{"formula": "Hf2RuTiO8", "sg": "Cmmm", "xc": "MACE-MPA-0 (machine-learned potential)", "remark": "without LO-TO splitting", "maximum zone-center phonon frequency (no LO-TO splitting) [cm^-1]": 711}
{"formula": "Ra2In2O5", "sg": "Ima2", "case": "O interstitial, growth conditions giving the lowest defect formation energy", "xc": "r2SCAN with HSE06 band edges", "remark": "further charges may be stable", "formation energy (EF = Eg/2) [eV]": 0.93}
{"formula": "Ta2GaC(0001)", "sg": "R3m", "case": "Ga-terminated, with Ta and C beneath", "xc": "DFT-r2SCAN", "WF [eV]": 4.53}
{"formula": "MnCo4Ga3", "sg": "Pmmm", "case": "(100)-plane biaxial strain: +0.8%", "xc": "PBEsol+DMFT", "largest long-lived d-shell local moment in the paramagnetic state [Bohr magnetons]": 3.387, "instantaneous d-shell moment (maximum over sites) [Bohr magnetons]": 3.580}